First-principles data

NaLiGeWN4 (I-4)
functional: DFT-r2SCAN
total spin moment: 0.00 μB/formula unit

CrZn₃Tl₂Se₄ (P4̄m2, No. 115)
functional: DFT-r2SCAN
remark: another spin order may be lower
total spin moment: 4.42 μB/formula unit

Cs₂AgF₄ (Cmce, No. 64)
functional: MS2
total spin moment: 1.00 μB/formula unit

LiBS₃ (Aea2, No. 41)
functional: DFT-r2SCAN
total spin moment: 0.00 μB/formula unit

ZrRuSi (P6̄2m, No. 189)
functional: DFT-r2SCAN
total spin moment: 0.00 μB/formula unit

Sr2MnTeO6 (I4/m)
functional: DFT-r2SCAN
remark: not the ground state
total spin moment: 5.0 μB/formula unit

Ti₁₆Os₃Cu₃Te₂ (C2/m, No. 12)
functional: HSE06+D3
total spin moment: 0.00 μB/formula unit

Sc₂TiGeN₂ (P6₃/mmc, No. 194)
functional: DFT-r2SCAN
total spin moment: 0.00 μB/formula unit

Heusler Au₂ZrIn
functional: DFT-r2SCAN
total spin moment: 0.00 μB/formula unit

Zr3C (R-3m)
functional: DFT-PBEsol
total spin moment: 0.00 μB/formula unit

MnNiTi₂O₆ (R3, No. 146)
functional: PBEsol+U
remark: other calculations of this phase find no net moment
total spin moment: 3.0 μB/formula unit

ZnCoMnO₃ (Cc, No. 9)
functional: r2SCAN+U
total spin moment: 0.00 μB/formula unit

cubic CsGeI₃ (Pm3̄m, No. 221)
functional: r2SCAN+rVV10
total spin moment: 0.00 μB/formula unit

Rb₄Sr₂Sb₂O (I4/mmm, No. 139)
functional: r2SCAN+rVV10
total spin moment: 0.00 μB/formula unit

Nb₂MoO₆ (P6₃/mcm, No. 193)
functional: DFT-r2SCAN
total spin moment: 4.00 μB/formula unit

EuCuSF (P4/nmm, No. 129)
functional: PBEsol+SOC
total spin moment: 6.96 μB/formula unit